Calculated properties

Ga3P2Sb [Imm2] by GGA-PBEsol => frequency of the lowest Γ-point optical mode (negative values denote imaginary frequencies) 65.05 1/cm, average linear thermal expansion coefficient at 300 K 5.657 10⁻⁶/K, average Grüneisen parameter at 300 K 0.727, molar heat capacity at constant pressure and 300 K 136.02 J/(mol K), entropy S at T = 298.15 K 183.36 J/(mol K)
alpha-PbO2-type MgH₂, started as Pbcn by r²SCAN => frequency of the lowest Γ-point optical mode (negative values denote imaginary frequencies) 191.2 1/cm, molar heat capacity at constant pressure and 300 K 33.90 J/(mol K), entropy S at T = 298.15 K 29.310 J/(mol K); vs experiment: MgH2 (P42/mnm): heat capacity = 35.4 J/(mol K) (single crystal, 298 K), standard entropy = 31.1 J/(mol K) (single crystal, 298 K)
Ba₂SSe [R-3m] by r²SCAN => frequency of the lowest Γ-point optical mode (negative values denote imaginary frequencies) 72.51 1/cm, average linear thermal expansion coefficient at 300 K 13.25 10⁻⁶/K, linear thermal expansivity normal to the c-axis at 300 K 13.35 10⁻⁶/K, linear thermal expansivity along c at 300 K 13.05 10⁻⁶/K, average Grüneisen parameter at 300 K 1.413, molar heat capacity at constant pressure and 300 K 98.68 J/(mol K)
PdSn₂ [Fm-3m] by DFT-LDA => frequency of the lowest Γ-point optical mode (negative values denote imaginary frequencies) 135.2 1/cm, average linear thermal expansion coefficient at 300 K 12.84 10⁻⁶/K, average Grüneisen parameter at 300 K 2.090, molar heat capacity at constant pressure and 300 K 75.33 J/(mol K), entropy S at T = 298.15 K 125.85 J/(mol K)
Ca₃MgO [Pm-3m] by PET-OMAD-S (machine-learned potential) => frequency of the lowest Γ-point optical mode (negative values denote imaginary frequencies) 155.5 1/cm, average linear thermal expansion coefficient at 300 K 27.53 10⁻⁶/K, average Grüneisen parameter at 300 K 2.188, molar heat capacity at constant pressure and 300 K 123.60 J/(mol K), entropy S at T = 298.15 K 158.95 J/(mol K)
YInSe₂ [R-3m] by GGA-PBEsol => frequency of the lowest Γ-point optical mode (negative values denote imaginary frequencies) 51.07 1/cm, average linear thermal expansion coefficient at 300 K 19.30 10⁻⁶/K, linear thermal expansivity normal to the c-axis at 300 K 14.46 10⁻⁶/K, linear thermal expansivity along c at 300 K 28.99 10⁻⁶/K, average Grüneisen parameter at 300 K 1.654, molar heat capacity at constant pressure and 300 K 99.84 J/(mol K)
InAl₂P₃ [Pmn2₁] by PET-OMAD-S (machine-learned potential) => frequency of the lowest Γ-point optical mode (negative values denote imaginary frequencies) 57.44 1/cm, average linear thermal expansion coefficient at 300 K 3.002 10⁻⁶/K, average Grüneisen parameter at 300 K 0.425, molar heat capacity at constant pressure and 300 K 128.52 J/(mol K), entropy S at T = 298.15 K 153.84 J/(mol K)
GaIn2AlN4 [I-4] by PET-OMAD-S (machine-learned potential) => frequency of the lowest Γ-point optical mode (negative values denote imaginary frequencies) 127.9 1/cm, average linear thermal expansion coefficient at 300 K 3.681 10⁻⁶/K, average Grüneisen parameter at 300 K 0.751, molar heat capacity at constant pressure and 300 K 146.40 J/(mol K), entropy S at T = 298.15 K 146.88 J/(mol K)